DFT results

TaRhGe in F-43m, at 600 K by DFT-r2SCAN → lattice thermal conductivity 14 W/m-K, phonon thermal conductivity of the isotopically pure crystal 14 W/m-K, phonon thermal conductivity κph in grains of size 100 nm 8.7 W/m-K, lattice thermal diffusivity (D_lat) 5.9 mm²/s, CV 2.34 MJ/(m³ K), heat-capacity-weighted anharmonic linewidth-to-frequency ratio in percent 0.78
Ac2PH2Br in P-3m1, no. 164 by DFT-r2SCAN → EFG tensor eigenvalue Vzz for Ac 26.9 ×10²¹ V/m², Ac-site field-gradient asymmetry parameter 0.00, EFG tensor eigenvalue Vzz for P -0.131 ×10²¹ V/m², P-site field-gradient asymmetry parameter 0.00, EFG tensor eigenvalue Vzz for H -0.32 ×10²¹ V/m², H-site field-gradient asymmetry parameter 0.00
Al5Ru2Mn in I4/mmm, no. 139 by DFT-PBEsol → mean atomic volume 13 Å³/atom
AlCa6Sb2 in P-62m, no. 189 by r2SCAN+rVV10 → net spin moment 0.1 Bohr magnetons per atom
V3Au2 in I4/mmm, (110) surface, 6.5 Å film by TM → density of electronic states g(E) within roughly 0.2 eV on either side of the Fermi level 0.753 states/eV per atom
AlGa2InAs4 in Amm2, no. 38 by r2SCANh → calculated energy band gap 1.4 eV
Y3GeSe2 in P-3m1, no. 164 by DFT-r2SCAN → ε2^inter(0.5 eV) 3.5, ε2^inter(0.75 eV) 1.8, ε2^inter(1 eV) 4.9, ε2^inter(1.25 eV) 5.9, ε2^inter(1.5 eV) 5.6, ε2^inter(2 eV) 8.5
HgAgKS2 in P-1, no. 2 by DFT-PBEsol → cell parameter a 4.154 Å, b 7.743 Å, c 8.833 Å, volumetric mass density 5.204 g/cm3, average nearest-neighbour interatomic distance 2.598 Å